First-principles data

crystal & symmetry & system & theory & intragranular κ_lat along the a axis (grain size 100 nm) [W/(m·K)] & lattice thermal conductivity κL of an individual 100 nm crystallite along the b axis [W/(m·K)] & phonon thermal conductivity in the c direction inside one 100 nm grain [W/(m·K)] \\
\hline
Ca2Ti7O16 & R-3 & at 300 K & r²SCAN & 2.6 & 2.6 & 3.4 \\
BaCaMgP2 & Cmc21 & at T = 300 K & r2SCAN+rVV10 & 2.7 & 1.2 & 1.9 \\
Mg3FeSi2O8 & Pmc21 & at T = 300 K & r2SCAN+U & 6.4 & 6.3 & 3.3 \\
WMoTe2S2 & P-6m2 & at T = 600 K & r2SCAN+rVV10 & 15 & 15 & 0.29 \\
AgCuFe2O4 & P-6m2 & at T = 600 K & r2SCAN+U & 5.2 & 5.2 & 6.9 \\
La3GaOS5 & Pnma & at T = 600 K & r²SCAN & 0.70 & 1.3 & 0.74 \\
BaGd2ZnO5 & Pnma & at 300 K & r²SCAN & 1.9 & 2.8 & 1.9 \\
CoMn2O4 & I41/amd & at 300 K & r2SCAN+U & 12 & 12 & 6.0 \\
K4SnTe2Se2 & Pnma & at T = 300 K & r2SCAN+rVV10 & 0.28 & 0.41 & 0.32 \\
BaLaAgS3 & Pnma & at T = 300 K & r2SCAN+rVV10 & 1.0 & 2.1 & 0.83 \\
NaErO2 & R-3m & at T = 300 K & r²SCAN & 8.9 & 8.9 & 2.6 \\
BaZrTeO6 & P-31c & at T = 600 K & r²SCAN & 2.1 & 2.1 & 1.2 \\